r²SCAN+rVV10 predicts that C12H16MgO8 in P21/c has a vibrational Helmholtz free energy at 50 K of 209 meV per atom, a vibrational Helmholtz free energy at 100 K of 208 meV per atom, a vibrational Helmholtz free energy at 200 K of 203 meV per atom, a vibrational Helmholtz free energy at 298 K of 194 meV per atom, a vibrational Helmholtz free energy at 600 K of 147 meV per atom and a vibrational Helmholtz free energy at 1000 K of 49 meV per atom.
r²SCAN gives Ra2MgMoO6 in Fm-3m, no. 225 a vibrational Helmholtz free energy at 50 K of 57 meV per atom, a vibrational Helmholtz free energy at 100 K of 55 meV per atom, a vibrational Helmholtz free energy at 200 K of 44 meV per atom, a vibrational Helmholtz free energy at 298 K of 24 meV per atom, a vibrational Helmholtz free energy at 600 K of -73 meV per atom and a vibrational Helmholtz free energy at 1000 K of -259 meV per atom.
r²SCAN gives cesium heptafluoroxenate in P2_13, no. 198 a vibrational Helmholtz free energy at 50 K of 43 meV per atom, a vibrational Helmholtz free energy at 100 K of 38 meV per atom, a vibrational Helmholtz free energy at 200 K of 18 meV per atom, a vibrational Helmholtz free energy at 298 K of -11 meV per atom, a vibrational Helmholtz free energy at 600 K of -139 meV per atom and a vibrational Helmholtz free energy at 1000 K of -367 meV per atom.
r²SCAN+U predicts that MnTi(PO4)2 in P2_1/m, no. 11 has a vibrational Helmholtz free energy at 50 K of 91 meV per atom, a vibrational Helmholtz free energy at 100 K of 90 meV per atom, a vibrational Helmholtz free energy at 200 K of 83 meV per atom, a vibrational Helmholtz free energy at 298 K of 70 meV per atom, a vibrational Helmholtz free energy at 600 K of -1 meV per atom and a vibrational Helmholtz free energy at 1000 K of -147 meV per atom.
r²SCAN gives CuZn2MnSe4 in I-42m, no. 121 a vibrational Helmholtz free energy at 50 K of 27 meV per atom, a vibrational Helmholtz free energy at 100 K of 22 meV per atom, a vibrational Helmholtz free energy at 200 K of -1 meV per atom, a vibrational Helmholtz free energy at 298 K of -34 meV per atom, a vibrational Helmholtz free energy at 600 K of -180 meV per atom and a vibrational Helmholtz free energy at 1000 K of -433 meV per atom.
r²SCAN gives CdZn4O5 in I-4m2, no. 119 a vibrational Helmholtz free energy at 50 K of 56 meV per atom, a vibrational Helmholtz free energy at 100 K of 53 meV per atom, a vibrational Helmholtz free energy at 200 K of 41 meV per atom, a vibrational Helmholtz free energy at 298 K of 20 meV per atom, a vibrational Helmholtz free energy at 600 K of -81 meV per atom and a vibrational Helmholtz free energy at 1000 K of -272 meV per atom.
r²SCAN predicts that Ca7IrN6 in Ibam has a vibrational Helmholtz free energy at 50 K of 53 meV per atom, a vibrational Helmholtz free energy at 100 K of 52 meV per atom, a vibrational Helmholtz free energy at 200 K of 41 meV per atom, a vibrational Helmholtz free energy at 298 K of 22 meV per atom, a vibrational Helmholtz free energy at 600 K of -75 meV per atom and a vibrational Helmholtz free energy at 1000 K of -262 meV per atom.
r²SCAN predicts that Li3AlMo2O6(AsO4)2 in P-1, no. 2 has a vibrational Helmholtz free energy at 50 K of 77 meV per atom, a vibrational Helmholtz free energy at 100 K of 76 meV per atom, a vibrational Helmholtz free energy at 200 K of 68 meV per atom, a vibrational Helmholtz free energy at 298 K of 54 meV per atom, a vibrational Helmholtz free energy at 600 K of -24 meV per atom and a vibrational Helmholtz free energy at 1000 K of -182 meV per atom.
r²SCAN predicts that Ag2CO3 in P21/m has a vibrational Helmholtz free energy at 50 K of 81 meV per atom, a vibrational Helmholtz free energy at 100 K of 77 meV per atom, a vibrational Helmholtz free energy at 200 K of 60 meV per atom, a vibrational Helmholtz free energy at 298 K of 36 meV per atom, a vibrational Helmholtz free energy at 600 K of -71 meV per atom and a vibrational Helmholtz free energy at 1000 K of -265 meV per atom.
r²SCAN predicts that BaCF in C2/m, no. 12 has a vibrational Helmholtz free energy at 50 K of 49 meV per atom, a vibrational Helmholtz free energy at 100 K of 45 meV per atom, a vibrational Helmholtz free energy at 200 K of 27 meV per atom, a vibrational Helmholtz free energy at 298 K of -1 meV per atom, a vibrational Helmholtz free energy at 600 K of -128 meV per atom and a vibrational Helmholtz free energy at 1000 K of -353 meV per atom.
r²SCAN+rVV10 predicts that C2HK5N4 in P4/ncc, no. 130 has a vibrational Helmholtz free energy at 50 K of 76 meV per atom, a vibrational Helmholtz free energy at 100 K of 73 meV per atom, a vibrational Helmholtz free energy at 200 K of 59 meV per atom, a vibrational Helmholtz free energy at 298 K of 35 meV per atom, a vibrational Helmholtz free energy at 600 K of -71 meV per atom and a vibrational Helmholtz free energy at 1000 K of -265 meV per atom.
r²SCAN predicts that WMo in Fd-3m, no. 227 has a vibrational Helmholtz free energy at 50 K of 34 meV per atom, a vibrational Helmholtz free energy at 100 K of 31 meV per atom, a vibrational Helmholtz free energy at 200 K of 16 meV per atom, a vibrational Helmholtz free energy at 298 K of -10 meV per atom, a vibrational Helmholtz free energy at 600 K of -134 meV per atom and a vibrational Helmholtz free energy at 1000 K of -356 meV per atom.